r²SCAN run on PtRhAl2 (I-4m2) finished: conventional cell volume = 112.6 Å³, number of atoms in the cell = 8, volume per atom = 14.07 Å³
HSE06 run on V4C3 (C2/m) finished: unit-cell volume = 135.2 Å³, number of formula units Z = 2
MACE-MPA-0 (machine-learned potential) run on Hf2FeCoNi5 (P-1) finished: cell volume (9 atoms) = 117.0 Å³, volume per atom = 13.00 Å³
PBE run on C11b NbSi2 (I4/mmm) finished: unit cell volume = 89.27 Å³, number of atoms in the cell = 6, volume per atom = 14.88 Å³
MACE-MPA-0 (machine-learned potential) run on Ca3RhCu (P21/m) finished: cell volume = 253.4 Å³, number of formula units Z = 2
PBE run on K3Tl3Cr2Se6 (P-62m) finished: unit cell volume (Z = 1) = 465.5 Å³, volume per atom = 33.25 Å³
SCAN+rVV10 run on Rh4Zn3Sn (I4/mmm) finished: volume of the conventional unit cell = 221.4 Å³, number of atoms in the cell = 16
PET-MAD-S 1.6 (machine-learned potential) run on PdAu (Pm-3m) finished: volume of the unit cell (Z = 1) = 32.93 Å³
rigid-ion Morse (force field) run on BaZn2O3 (Immm) (remark: doubtful: it relaxed to a cell whose proportions differ from the given one's by over 8%) finished: volume of the unit cell (Z = 2) = 154.6 Å³, volume per atom = 12.88 Å³
PBEsol run on Zr3Co2Cu (Cmmm) finished: cell volume = 190.4 Å³, number of formula units Z = 2, volume per atom = 15.86 Å³
r²SCAN run on Ni5Pt6As (Immm) finished: cell volume V = 324.0 Å³, number of atoms in the cell = 24
r²SCAN run on klockmannite CuSe finished: unit cell volume = 238.6 Å³, number of formula units Z = 6
PBE run on AuGa2 (I4/mcm) finished: cell volume V (12 atoms) = 224.4 Å³, volume per atom = 18.70 Å³
r²SCAN run on KYGe2O6 (C2/c) finished: cell volume V = 575.2 Å³, number of atoms in the cell = 40
r2SCAN+rVV10 run on Ba3P2Se8 (P-3m1) finished: unit cell volume (Z = 1) = 376.5 Å³
PBEsol run on Ni2CdZn2Se5 (I-4m2) finished: unit cell volume (Z = 2) = 431.1 Å³
r²SCAN run on Sc3Ga (Pm-3m) finished: unit cell volume (4 atoms) = 83.82 Å³
PBEsol run on BaCaTl (I4mm) finished: conventional cell volume = 225.8 Å³, number of formula units Z = 2, volume per atom = 37.63 Å³
HSE06 run on PtNi2Si4 (R-3m) finished: unit cell volume (hexagonal axes) = 283.2 Å³, number of formula units Z = 3, volume per atom = 13.48 Å³
rigid-ion Morse (force field) run on GeSi2O6 (C2) finished: unit cell volume = 247.3 Å³, number of formula units Z = 2
r2SCAN+rVV10 run on orthorhombic Ag2SO4 (Fddd) finished: unit cell volume (Z = 8) = 749.3 Å³
BEEF-vdW run on HfZrSi (P63/mmc) finished: unit cell volume = 112.0 Å³, number of atoms in the cell = 6, volume per atom = 18.67 Å³
PBEsol run on SnGePb4 (P3m1) finished: volume of the unit cell = 442.7 Å³, number of atoms in the cell = 12
r²SCAN run on Hf4SiC2 (Cmcm) finished: conventional cell volume (28 atoms) = 431.5 Å³, volume per atom = 15.41 Å³